Crystal, Symmetry, System, Functional, Remark, Activation barrier E_a for dissociating gaseous H2 on the surface with the exchange-correlation functional employed [eV]
spinel tin nitride, Fd-3m, (100) slab, r2SCAN+rVV10, "on (100), nearest to N", 0.05